| Formula | Space group | Case | Theory | Result |
|---|---|---|---|---|
| I-42d CuAlTe2(110) on F-43m InP(110) | - | - | r²SCAN+rVV10 | work of separation (WoS) 1.37 J m⁻²; minimum distance across the interface d_min 2.22 Å; potential step due to the interface dipole 0.0785 eV |
| tetragonal HfTiCu | P4/mmm, No. 123 | - | r2SCAN meta-GGA | elastic constant C11 211 GPa; elastic constant C12 74.7 GPa; elastic constant C13 105 GPa; elastic constant C33 171 GPa; elastic constant C44 76.8 GPa; elastic constant C66 50.8 GPa |
| triclinic BaAg2SiTeS3 | P1, No. 1 | - | r2SCAN meta-GGA | r2SCAN E_g w/o SOC 1.26 eV |
| monoclinic Ba11SnO12 | Cm, No. 8 | - | DFT (PBEsol) | bulk modulus B 68 GPa |
| hexagonal LaPd2Ga3 | P6/mmm, No. 191 | - | DFT (PBEsol) | volumetric mass density 8.66 g/cc; energy above the convex hull of competing phases 16 meV/atom; total DOS at the Fermi energy 0.40 per eV per atom |
| zircon-type ScPO4 | - | Ni interstitial defect (Ni_i) | the study of a defect in DD-RSH-CAM (with r²SCAN's lattice and size correction) | DD-RSH-CAM donor transition level below the conduction band minimum 1.81 eV; defect acceptor level above the VBM (DD-RSH-CAM) 6.99 eV; deepest defect level from the nearest band edge (DD-RSH-CAM) 2.99 eV |
| rhombohedral GaS | R-3m, No. 166 | at 2 GPa | mBEEF | hole effective mass (harmonic mean over directions) 0.443 m_0 |
| monoclinic C12H15BN2 | P21/m, No. 11 | - | r²SCAN+rVV10 | electron band mass 2.70 m_0 |